Computed values

Crystal & Symmetry & Method & Result \\
\hline
Y4LuP5 & I4/m & MACE-MPA-0 (machine-learned potential) & volume of the unit cell 448.5 Å³; number of atoms in the cell 20 \\
rock-salt cesium bromide & Fm$\bar{3}$m, cubic & LDA & volume of the unit cell (Z = 4) 352.5 Å³; volume per atom 44.06 Å³ \\
monoclinic As1 Sb1 Te3 & C2/m, monoclinic & r²SCAN+rVV10 & volume of the unit cell 629.0 Å³; number of atoms in the cell 20 \\
Na4PNF2 & P3m1 & LDA & volume of the unit cell (8 atoms) 119.2 Å³; volume per atom 14.90 Å³ \\